In2Ga2P3Bi (space group Cmm2)
functional: mBJ
calculated Eg (direct): 0.306 eV

rhombohedral BaCN₂ (space group R3̄m, no. 166), +1% biaxial strain in the (0001) plane, other dimensions held
functional: DFT-HSE06
calculated Eg (direct): 5.023 eV
strain energy Es: 1.012 meV per atom
average of the two in-plane principal stresses (tension taken as positive): 0.995 GPa

chalcopyrite GaCuSe₂
functional: DFT-HSE06
calculated Eg (direct): 1.365 eV
lab value: band gap 1.63 eV (chalcopyrite, 298 K, one of two listed values)

delafossite AgScO₂(112̄0) surface (space group R3̄m, no. 166), 6.4 Å film
functional: DFT-HSE06
calculated Eg (direct): 3.727 eV